Computed values

Eu$_3$P$_6$O$_6$N$_8$ in P$\bar{3}$ was studied in DFT (r2SCAN), where its ab-plane effective electron mass equals 1.0 m0 and its electron mass parallel to the c-axis equals 0.77 m0.
Na$_5$GaGe$_2$ in P2$_1$/m was studied in DFT (r2SCAN), where its electron m* at 26° relative to [101] equals 0.13 m0, its effective electron mass in the b direction equals 0.16 m0 and its electron m* at 4° relative to [10$\bar{1}$] equals 0.22 m0.